Simulation summary

orthorhombic Al2GaAs3 (space group Pmn2_1)
functional: DFT (PBEsol)
unit cell volume: 273.4 Å³
number of formula units Z: 2

cubic LaAgRb2Cl6 (space group Fm-3m)
functional: DFT (PBEsol)
unit cell volume (Z = 4): 1248 Å³

monoclinic GaI2 (space group C2/m)
functional: r2SCAN+rVV10
unit cell volume: 488.5 Å³
number of formula units Z: 4
volume per atom: 40.71 Å³

LaIrGe2 (space group Cmcm)
functional: r2SCAN meta-GGA
unit cell volume (16 atoms): 335.2 Å³

Th2O2Te (space group I4/mmm)
functional: r2SCAN meta-GGA
unit cell volume: 208.0 Å³
number of atoms in the cell: 10

trigonal Lu2YLa3O9 (space group P3m1)
functional: r2SCAN meta-GGA
unit cell volume: 220.5 Å³
number of formula units Z: 1
volume per atom: 14.70 Å³

cubic perovskite ZrSrO3
functional: DFT-LDA
unit cell volume (5 atoms): 68.10 Å³

tetragonal AlIn2P3 (space group I-4m2)
functional: r2SCAN meta-GGA
unit cell volume: 285.7 Å³
number of atoms in the cell: 12

Mo4WAl (space group C2/m)
functional: EAM (force field)
unit cell volume (Z = 2): 191.5 Å³
volume per atom: 15.96 Å³

YCuO2 (space group C2/m)
functional: r2SCAN meta-GGA
unit cell volume (8 atoms): 122.7 Å³

orthorhombic Pt5Co2Fe (space group Cmmm)
functional: r2SCAN meta-GGA
unit cell volume (16 atoms): 226.2 Å³

hexagonal CuNi4Y (space group P-6m2)
functional: r2SCAN meta-GGA
unit cell volume (6 atoms): 80.64 Å³
volume per atom: 13.44 Å³

tetragonal WTaSi4 (space group P4/mmm)
functional: PET-MAD-S 1.6 (machine-learned potential)
unit cell volume (Z = 1): 82.69 Å³
volume per atom: 13.78 Å³

MgZn2Be2Te5 (space group P-4m2)
functional: SCAN
unit cell volume (Z = 2): 535.4 Å³

cubic SnIrHfLi (space group F-43m)
functional: mBEEF
unit cell volume (Z = 4): 257.0 Å³

Cd3SeTe2 (space group P3m1)
functional: PET-OMat-S+D3(BJ) (machine-learned potential)
unit cell volume: 391.6 Å³
number of formula units Z: 2

orthorhombic MgV2B2O6 (space group Pnnm)
functional: r2SCAN+U
unit cell volume: 214.5 Å³
number of formula units Z: 2
volume per atom: 9.750 Å³

tetragonal Zr3Na2As3S2 (space group I4/mmm)
functional: r2SCAN+rVV10
unit cell volume (20 atoms): 417.8 Å³

tetragonal Cr2WTiN2 (space group P4mm)
functional: r2SCAN+rVV10
unit cell volume: 61.96 Å³
number of formula units Z: 1

rhombohedral RuNb4 (space group R-3m)
functional: MS0
unit cell volume (hexagonal axes, Z = 3): 251.8 Å³

Sc3ZnAl3Ge2 (space group P-62m)
functional: r2SCAN meta-GGA
unit cell volume (Z = 1): 158.0 Å³

orthorhombic CuCo3 (space group Pmmn)
functional: HSE06 hybrid DFT
remark: doubtful: the cell isn't fully relaxed
unit cell volume (8 atoms): 97.14 Å³

trigonal Pb2SnSSe2 (space group P-3m1)
functional: DFT (PBEsol)
unit cell volume (Z = 1): 160.9 Å³
volume per atom: 26.81 Å³

monoclinic Mg3LaN3 (space group C2/m)
functional: r2SCAN meta-GGA
unit cell volume: 786.8 Å³
number of atoms in the cell: 56

tetragonal BiTaSc2O8 (space group I-4)
functional: PET-MAD-S 1.6 (machine-learned potential)
unit cell volume (24 atoms): 272.9 Å³

rhombohedral Cd2SrCa (space group R3m)
functional: HSE06 hybrid DFT
unit cell volume (hexagonal axes): 439.6 Å³
number of formula units Z: 3

Pb3(PF6)F5 (space group P1)
functional: r2SCAN+rVV10
unit cell volume (Z = 1): 209.4 Å³
volume per atom: 13.96 Å³

trigonal NbTaTiC3 (space group P3m1)
functional: DFT-LDA
unit cell volume: 62.68 Å³
number of atoms in the cell: 6

Sr3Ga2O6 (space group I4/mmm)
functional: DFT-LDA
unit cell volume: 288.1 Å³
number of formula units Z: 2
volume per atom: 13.09 Å³

L21 MnNi2Ge
functional: PET-OMat-S (machine-learned potential)
unit cell volume (Z = 4): 193.5 Å³

GeSSe (space group C2/m)
functional: PBE+D3
unit cell volume: 260.0 Å³
number of atoms in the cell: 12

orthorhombic AlGa3NP3 (space group Amm2)
functional: DFT-LDA
unit cell volume: 277.1 Å³
number of formula units Z: 2